First-principles data

With DFT-r2SCAN, we obtain for Mn2RhAu6 (C2/m) a largest spin magnetic moment in an atom-centered sphere of 4.21 μ_B.
With PET-MAD-S 1.6 (machine-learned potential), we obtain for BeZnSi2P4 (Ama2) a B0 of 85 GPa.
Calculations on Al2Se3 (dialuminum triselenide) (I41md) with r2SCAN+rVV10 yield a Pugh's ductility index (B/G) of 1.61, a speed of sound (longitudinal) of 3.91 km s⁻¹, a shear wave velocity of 2.28 km s⁻¹, a Debye velocity of 2.52 km s⁻¹, a Debye temperature TD of 250 K and a minimal lattice thermal conductivity (k_min) of 0.52 W/m-K.
With DFT-PBEsol, we obtain for In3Ga4P6As (R3m) ((0001)-plane biaxial strain: +3%, cell clamped out of plane) a directionally averaged hole effective mass (harmonic mean) of 0.304 m_e, an energy relative to the unstrained structure of 20.35 meV per atom and a ⟨σ∥⟩ (tension positive) of 4.576 GPa.
With r2SCAN+rVV10, we obtain for Tl3ErTm2Te6 (C2/m) a first-neighbor distance r(Tm–Te) of 3.04 angstrom, a first-neighbor distance r(Er–Te) of 3.05 angstrom and a first-neighbor distance r(Tl–Te) of 3.42 angstrom.
With DFT-r2SCAN, we obtain for Rh3Pd (P4/mmm) a mean atomic volume of 14.0 Å³/atom.
With rVV10, we obtain for SbGaTe3 (P21/m) an enthalpy of formation of -0.15 eV atom⁻¹.
Calculations on Sn2SeS3 (R-3m) (+1.2% biaxial strain in the (0001) plane) with DFT-r2SCAN yield a lowest Γ-point phonon frequency excluding acoustic modes (imaginary reported as negative) of 59.45 1/cm.
With DFT-r2SCAN, we obtain for BaZn2GaSn (I4mm) a reflectance at a wavelength of 450 nm of 56 %, a reflectance at a wavelength of 550 nm of 54 %, a reflectance at a wavelength of 633 nm of 51 % and a reflectance at a wavelength of 650 nm of 50 %.
Calculations on CaInGe (C2/m) with DFT-r2SCAN yield a mean atomic volume of 24.5 Å³/atom.
Calculations on Sb on Ge's site in Mg2GeSiN4 (Pmn21) with r2SCAN with HSE06 band edges yield a luminescence band width at 300 K for capture of a hole by the defect with charge 0 of 0.73 eV.
With DFT-HSE06, we obtain for Li2TlAlO4 (I-42m) a calculated energy gap of 2.94 eV.
Calculations on BaBi2S4 (Cmcm) with r2SCAN+rVV10 yield a formation energy relative to the convex hull of 32 meV per atom, a crystal binding energy relative to isolated atoms of 3.86 eV atom⁻¹, a D_calc of 5.96 g/cm³ and a DFT+SOC formation energy of -0.953 eV atom⁻¹.
With r2SCAN shifted to the HSE06 gap, we obtain for Rb2BeH4 (Pnma) a static refractive index n(0) of 1.63, an ion-clamped dielectric constant of 2.67, a RI at 589 nm of 1.66, a birefringence in the long-wavelength limit of 0.001, a Δn(589 nm) of 0.001 and an Abbe's number of 32.
With DFT-r2SCAN, we obtain for ZnHfN2 (I-42d) a total energy with respect to the P3m1 structure of 97.92 meV per atom.
With r2SCAN+rVV10, we obtain for C18H24F12N8NiP2 (P-1) a calculated minimum direct energy gap of 2.91 eV.